With DFT (r2SCAN), we obtain for TlCrO4Br in C2/m an energy separation ΔE to the next valence band of 0.31 eV.
With r2SCAN+rVV10, we obtain for Cs2BeBr4 in P2_1/m an energy separation ΔE to the next valence band of 0.01 eV.
Calculations on FrSiH3 in Pnma with DFT (r2SCAN) yield an energy separation ΔE to the next valence band of 0.22 eV.
With r2SCAN+rVV10, we obtain for LaCuPBr in R-3m an energy separation ΔE to the next valence band of 0.00 eV.
With DFT (r2SCAN), we obtain for Ag3VO4 in Pmn2_1 an energy separation ΔE to the next valence band of 0.00 eV.
Calculations on C18H10Cl2N2 in P2_1/c with r2SCAN+rVV10 yield an energy separation ΔE to the next valence band of 0.00 eV.
Calculations on SrCu2SnSe4 in I222 with r2SCAN+rVV10 yield an energy separation ΔE to the next valence band of 1.40 eV.
With DFT (r2SCAN), we obtain for NaCaBiF6 in P3 an energy separation ΔE to the next valence band of 1.48 eV.
With DFT (r2SCAN), we obtain for MgInGaS4 in Imma an energy separation ΔE to the next valence band of 0.00 eV.
Calculations on LiAsF6·H2O in Imma with DFT (r2SCAN) yield an energy separation ΔE to the next valence band of 0.03 eV.
Calculations on Ca2GaSbSe5 in Cmc2_1 with r2SCAN+rVV10 yield an energy separation ΔE to the next valence band of 0.33 eV.
Calculations on ZnSnP2O7 in P-1 with DFT (r2SCAN) yield an energy separation ΔE to the next valence band of 0.28 eV.
Calculations on NaLiPr2Te4 in P2/m with r2SCAN+rVV10 yield an energy separation ΔE to the next valence band of 0.00 eV.
Calculations on GaAlO3 in R32 with DFT (r2SCAN) yield an energy separation ΔE to the next valence band of 0.04 eV.
Calculations on RbTlPb2F6 in Amm2 with DFT (r2SCAN) yield an energy separation ΔE to the next valence band of 0.92 eV.
With r2SCAN+rVV10, we obtain for Li2SrPbBr6 in R3 an energy separation ΔE to the next valence band of 0.47 eV.
Calculations on Hg2Mo2TeO9 in P2_1/c with DFT (r2SCAN) yield an energy separation ΔE to the next valence band of 0.09 eV.
Calculations on K4Cd2SnGe in Amm2 with DFT (r2SCAN) yield an energy separation ΔE to the next valence band of 0.58 eV.
With DFT (r2SCAN), we obtain for KAlTi2O6 in C2/c an energy separation ΔE to the next valence band of 0.00 eV.
Calculations on InWO4Cl in C2/m with DFT (r2SCAN) yield an energy separation ΔE to the next valence band of 0.03 eV.
Calculations on Ca(AsF6)(BF4) in Pnma with DFT (r2SCAN) yield an energy separation ΔE to the next valence band of 0.00 eV.
Calculations on Li3BN2 in P42/mnm with DFT (r2SCAN) yield an energy separation ΔE to the next valence band of 0.00 eV.
Calculations on AgGaIBr3 in P1 with r2SCAN+rVV10 yield an energy separation ΔE to the next valence band of 0.04 eV.
Calculations on Pr3SbO7 in Cmcm with DFT (r2SCAN) yield an energy separation ΔE to the next valence band of 0.02 eV.